Simulation summary

| formula | space group | functional | remark | result |
|---|---|---|---|---|
| CoNiCuSn | P2<sub>1</sub>/m, monoclinic | DFT (PBE) | another spin order may be lower | total spin moment 1.28 μB/formula unit |
| Cr<sub>2</sub>Ti<sub>2</sub>CN<sub>3</sub> | P4/mmm, tetragonal | r2SCAN meta-GGA | - | magnetic moment 0.00 μB per formula unit |
| MnB<sub>4</sub> | P2<sub>1</sub>/c, monoclinic | RPBE | - | magnetic moment 0.00 μB/formula unit |
| PdPtGa | Pnma, orthorhombic | r2SCAN meta-GGA | - | net magnetic moment 0.00 μB per formula unit |
| Co4Ga3Al | I4/mmm | r2SCAN meta-GGA | - | total spin moment 0.00 μB per formula unit |
| Ni<sub>5</sub>Ag<sub>3</sub> | Cmmm, orthorhombic | AM05 | - | total magnetic moment 2.11 μB per formula unit |
| BaYMn<sub>2</sub>O<sub>5</sub> | P4/mmm, tetragonal | r2SCAN meta-GGA | - | net moment per formula unit 0.00 μB |
| Fe<sub>3</sub>PtAl<sub>4</sub> | P4/mmm, tetragonal | r2SCAN meta-GGA | - | magnetic moment per formula unit 2.67 μB |
| Ca<sub>2</sub>Mn<sub>3</sub>AgGe<sub>4</sub> | C222, orthorhombic | DFT (PBEsol) | doubtful; another spin order may be lower | net moment 4.12 μB/formula unit |
| Ba5Au6P6 | P-31m | r2SCAN meta-GGA | - | magnetic moment 0.00 μB per formula unit |
| Mn5Pd15B | P4/mmm | r2SCAN meta-GGA | - | magnetic moment 23.92 μB/formula unit |
| Cs<sub>2</sub>KGeF<sub>7</sub> | P4/mbm, tetragonal | r2SCAN meta-GGA | - | total magnetic moment 0.00 μB/formula unit |
| WNi<sub>2</sub>Os<sub>3</sub> | Pm, monoclinic | DFT (PBE) | - | net moment per formula unit 0.00 μB |
| In2SiSe5 | Pc | r2SCAN+rVV10 | - | net magnetic moment 0.00 μB/formula unit |
| TlNO3 | Pnma | r2SCAN+rVV10 | - | total spin moment 0.00 μB/formula unit |
| Ba8Ta16PoO23(PO4)16 | C2 | r2SCAN meta-GGA | - | net magnetic moment 0.00 μB per formula unit |
| Sr<sub>4</sub>MoWO<sub>8</sub> | Cmmm, orthorhombic | HSE06 hybrid DFT | another spin order may be lower | net moment per formula unit 2.00 μB |
| NbRuP | Pnma, orthorhombic | r2SCAN+rVV10 | - | total spin moment per formula unit 0.00 μB |
| RaBiPtO<sub>6</sub> | P312, trigonal | r2SCAN meta-GGA | - | net moment 0.00 μB/formula unit |
| HfTi<sub>4</sub>Ni<sub>15</sub> | P4/m, tetragonal | BEEF-vdW | - | total magnetic moment per formula unit 0.00 μB |
| Ac<sub>5</sub>SbSe<sub>4</sub> | I4/mmm, tetragonal | r2SCAN+rVV10 | - | magnetic moment 0.00 μB per formula unit |
| Bi<sub>2</sub>RuVO<sub>6</sub> | P4/mmm, tetragonal | DFT (PBEsol) | another spin order may be lower | net magnetic moment 0.57 μB per formula unit |
| In<sub>5</sub>Ta<sub>5</sub>O<sub>4</sub>(CN<sub>2</sub>)F<sub>20</sub> | P4mm, tetragonal | HSE06 hybrid DFT | - | net moment 0.00 μB/formula unit |
| Lu<sub>4</sub>V<sub>3</sub>MoO<sub>14</sub> | R-3m, rhombohedral | r2SCAN+U | - | net magnetic moment 5.00 μB per formula unit |